DFT results

tetragonal AgBa2O6Pu [I4/m, #87] by r²SCAN+U => unit cell volume (20 atoms) 319.0 Å³
hexagonal N5Sc4Ti3 [P6_3/mmc, #194] by r²SCAN => unit cell volume (Z = 2) 293.0 Å³, volume per atom 12.21 Å³
monoclinic AuCa4Ni [C2/c, #15] by r²SCAN => unit cell volume (24 atoms) 683.0 Å³
trigonal CdPbS2 [P3m1, #156] by GGA-PBEsol => unit cell volume (4 atoms) 116.3 Å³